Computed values

| Crystal | Symmetry | Case | Functional | Remark | Result |
|---|---|---|---|---|---|
| LaNiPdSn₂ | P4/nmm | - | r2SCAN | - | density 8.31 g/cm³ |
| NdRe4Si2 | Pnnm | - | PBEsol | - | plasma energy 2.7 eV; root mean square Fermi speed 0.31 ×10⁶ m/s; states of both spins at Fermi level 0.45 per eV per atom; electron phonon coupling lambda 0.47; transport electron phonon coupling 0.42; phonon energy below which half of the transport coupling lies 15 meV |
| Yb2(CN2)3 | R-3c | - | r2SCAN | - | electrons per atom (filled shells, Yb 5d) 1.2; band centre from the valence band top (filled shells, Yb 5d) -4.00 eV; electrons per atom (filled shells, Yb 4f) 13.1; band centre from the valence band top (filled shells, Yb 4f) -1.60 eV; electrons per atom (filled shells, C 2p) 1.9; band centre from the valence band top (filled shells, C 2p) -4.70 eV |
| Ba2P2S6 | P21/c | F on S's site, site 4e at 0.14 0.21 0.96, in the growth that favours it most | r2SCAN+rVV10 with HSE06 band edges | further charges may be stable | formation energy with Fermi level at valence band top (charge +1) -0.63 eV; formation energy with Fermi level at valence band top (charge -1) 3.59 eV |
| ScNiGe | Pnma | - | r2SCAN | - | plasma energy (a) 3.2 eV; plasma energy (b) 4.5 eV; plasma energy (c) 2.8 eV |
| Ag3CuS2 | I41/a | holes | HSE06 + spin-orbit coupling | - | highest power factor over relaxation time (300 K) 32 ×10¹⁰ W/(m K² s); highest power factor over relaxation time (600 K) 43 ×10¹⁰ W/(m K² s); highest power factor over relaxation time (900 K) 50 ×10¹⁰ W/(m K² s) |
| La₂B₃C₂ | P2/m | - | r2SCAN | - | states at the Fermi level 0.37 per eV per atom |
| beta-mercuric chromate | - | - | DD-RSH-CAM with spin-orbit coupling | - | theoretical excess of the least direct gap over the band gap by DD-RSH-CAM 0.00 eV |
| MnAsSiO | Pmma | - | HSE06 | not the ground state | theoretical band gap 0.00 eV |
| SrMg₂N₂ | P-3m1 | Fe replacing Mg (Fe_Mg) | r2SCAN with HSE06 band edges | - | transition level above valence band (+1/0) 1.91 eV; transition level below conduction band (+1/0) 1.00 eV |
| NbMo₆ | R-3m | -1.2% biaxial strain in the (0001) plane | r2SCAN | - | strain normal to the (0001) plane 1.274 % |
| CrAlCl6 | R-3 | - | PBEsol | - | elastic constant C33 102.2 GPa; elastic constant C44 43.46 GPa; largest spin moment on one atom 2.714 μB; Poisson's ratio (Hill average) 0.182; longitudinal speed of sound in a polycrystal 5.364 km/s; transverse speed of sound in a polycrystal 3.343 km/s |
| PdBi | P6₃/mmc | (10-10) facet | r2SCAN | - | surface energy 0.71 J/m² |
| Ba₇Cl₂F₁₂ | P-6 | - | r2SCAN | - | largest longitudinal e 0.19 C/m²; largest longitudinal d 3.9 pC/N; largest shear d 7.7 pC/N; size of hydrostatic d 0.0 pC/N; largest longitudinal g 45.8 mV m/N; largest thickness coupling k2 0.4 % |
| SnHfS₂Se₂ | P3m1 | - | HISS | - | theoretical smallest direct gap 2.236 eV |
| CaEuBr4 | P2/m | - | HSE06 | - | theoretical band gap 3.34 eV |